{"compound": "HfSnF6", "space_group": "Fm-3m", "method": "r²SCAN", "unit cell volume [Å³]": 682.6, "number of formula units Z": 4}
{"compound": "β-Bi2Pd", "method": "MACE-MPA-0 (machine-learned potential)", "unit cell volume [Å³]": 153.0, "number of atoms in the cell": 6}
{"compound": "tetragonal TlS", "space_group": "I4/mcm", "method": "r²SCAN", "unit cell volume (Z = 8) [Å³]": 428.1}
{"compound": "orthorhombic TaWB", "space_group": "Cmcm", "method": "r²SCAN", "unit cell volume (12 atoms) [Å³]": 153.7, "volume per atom [Å³]": 12.81}
{"compound": "orthorhombic MgGaVO4", "space_group": "Imma", "method": "r²SCAN+U", "unit cell volume [Å³]": 296.2, "number of atoms in the cell": 28}
{"compound": "tetragonal Ag4NiZn3", "space_group": "P4/mmm", "method": "r²SCAN", "unit cell volume [Å³]": 120.1, "number of atoms in the cell": 8, "volume per atom [Å³]": 15.01}
{"compound": "hexagonal MgCrB4", "space_group": "P6/mmm", "method": "r²SCAN", "unit cell volume (Z = 1) [Å³]": 52.38}
{"compound": "tetragonal Zr4CuRh", "space_group": "P4/mmm", "method": "HSE06", "unit cell volume (Z = 1) [Å³]": 116.4}
{"compound": "rhombohedral Sc2YAl2N5", "space_group": "R-3m", "method": "LDA", "unit cell volume (hexagonal axes) [Å³]": 310.9, "number of atoms in the cell": 30}
{"compound": "triclinic Li6Ru2O7", "space_group": "P-1", "method": "r²SCAN", "unit cell volume (Z = 1) [Å³]": 138.9}
{"compound": "rhombohedral Li3Mn5N8", "space_group": "R-3m", "method": "r²SCAN", "unit cell volume (hexagonal axes) [Å³]": 409.4, "number of atoms in the cell": 48, "volume per atom [Å³]": 8.530}
{"compound": "Cs2PdS2", "space_group": "Cmc21", "method": "r²SCAN", "unit cell volume (Z = 4) [Å³]": 606.0}
{"compound": "tetragonal La2CoGa8", "space_group": "P4/mmm", "method": "PBEsol", "unit cell volume (11 atoms) [Å³]": 210.9, "volume per atom [Å³]": 19.17}
{"compound": "cubic ZrTaTi2", "space_group": "Fm-3m", "method": "LDA", "unit cell volume [Å³]": 275.8, "number of atoms in the cell": 16}
{"compound": "La2Ni15In11", "space_group": "Cm", "method": "PBE", "unit cell volume [Å³]": 933.5, "number of atoms in the cell": 56}
{"compound": "orthorhombic In2Ga2AlAs5", "space_group": "Imm2", "method": "PET-OMAD-S (machine-learned potential)", "unit cell volume [Å³]": 496.7, "number of formula units Z": 2}
{"compound": "tetragonal Zr2VPt9", "space_group": "P4/mmm", "method": "r²SCAN", "unit cell volume (Z = 1) [Å³]": 190.0, "volume per atom [Å³]": 15.83}
{"compound": "CuAu-ordered Ga2SbAs", "method": "PBE", "unit cell volume [Å³]": 108.3, "number of formula units Z": 1}
{"compound": "Si", "method": "rSCAN", "unit cell volume (8 atoms) [Å³]": 160.5}
{"compound": "orthorhombic Na2LiVO4", "space_group": "Pmn21", "method": "r²SCAN", "unit cell volume [Å³]": 210.6, "number of formula units Z": 2}
{"compound": "Ti3SbO2", "space_group": "P-3m1", "method": "HISS", "unit cell volume (Z = 1) [Å³]": 75.14}
{"compound": "imiterite (Ag2HgS2)", "space_group": "P21/c", "method": "r²SCAN+D3(BJ)-ATM", "unit cell volume [Å³]": 204.0, "number of atoms in the cell": 10, "volume per atom [Å³]": 20.40}
{"compound": "trigonal ScCr2As2", "space_group": "P-3m1", "method": "r²SCAN+rVV10", "unit cell volume [Å³]": 1382, "number of formula units Z": 16, "volume per atom [Å³]": 17.28}
{"compound": "Mg3Y2LuN3O3", "space_group": "C2/m", "method": "SevenNet-0 (machine-learned potential)", "unit cell volume [Å³]": 311.9, "number of atoms in the cell": 24}